| Compound | Space group | Method | Remark | Result |
|---|---|---|---|---|
| Y2Ru2O7 pyrochlore | - | r2SCAN meta-GGA | - | energy above the hull (EAH) 0.0 meV/atom; E_coh 6.16 eV per atom; crystallographic density Dx 6.25 g/cm^3 |
| C10H12Cl2CuN4O2 | No. 2 | r2SCAN+rVV10 | - | energy above the hull (EAH) 283 meV/atom; E_coh 4.62 eV per atom; crystallographic density Dx 1.93 g/cm^3 |
| ordered Mg0.5Cd0.5GeO3 | No. 15 | r2SCAN meta-GGA | - | energy above the hull (EAH) 30 meV/atom; E_coh 4.73 eV per atom; crystallographic density Dx 5.23 g/cm^3 |
| CuMgMn3O8 | No. 12 | r2SCAN+U | - | energy above the hull (EAH) 113 meV/atom; crystallographic density Dx 4.49 g/cm^3 |
| Sb3AsS6 | No. 11 | r2SCAN+rVV10 | - | energy above the hull (EAH) 73 meV/atom; E_coh 3.20 eV per atom; crystallographic density Dx 4.25 g/cm^3; formation energy with SOC -0.202 eV per atom |
| Ba2ZrH8 | No. 62 | r2SCAN meta-GGA | - | energy above the hull (EAH) 0.0 meV/atom; E_coh 3.18 eV per atom; crystallographic density Dx 4.13 g/cm^3 |
| LiCuNpS3 | No. 63 | r2SCAN meta-GGA | - | energy above the hull (EAH) 6 meV/atom; E_coh 4.51 eV per atom; crystallographic density Dx 5.53 g/cm^3; formation energy with SOC -1.390 eV per atom |
| PbAcO2Br | No. 107 | r2SCAN+rVV10 | - | energy above the hull (EAH) 23 meV/atom; E_coh 5.32 eV per atom; crystallographic density Dx 8.05 g/cm^3; formation energy with SOC -2.439 eV per atom |
| Ba2La2MnW2O12 | R-3m | r2SCAN+U | - | energy above the hull (EAH) 41 meV/atom; crystallographic density Dx 7.49 g/cm^3 |
| Dy5Mo2O12 | No. 5 | r2SCAN+U | 4f levels left out | energy above the hull (EAH) 0.0 meV/atom; crystallographic density Dx 7.94 g/cm^3; total magnetization excluding 4f moments 0.00 μB per formula unit |
| Rb3At2Br | No. 71 | r2SCAN+rVV10 | - | energy above the hull (EAH) 15 meV/atom; crystallographic density Dx 4.36 g/cm^3; formation energy with SOC -1.580 eV per atom |
| BaAu2SnSe4 | I222 | r2SCAN+rVV10 | - | energy above the hull (EAH) 22 meV/atom; E_coh 3.82 eV per atom; crystallographic density Dx 6.96 g/cm^3; formation energy with SOC -0.791 eV per atom |